Simulation summary

DFT-r2SCAN gives Pr(HCO<sub>2</sub>)<sub>3</sub> (space group R3m) a rms displacement at 298 K (Pr, c) of 0.072 Å, a rms displacement at 298 K (Pr, perpendicular to c) of 0.078 Å, a rms displacement at 298 K (H, c) of 0.122 Å, a rms displacement at 298 K (H, perpendicular to c) of 0.245 Å, a rms displacement at 298 K (C, c) of 0.092 Å and a rms displacement at 298 K (C, perpendicular to c) of 0.119 Å.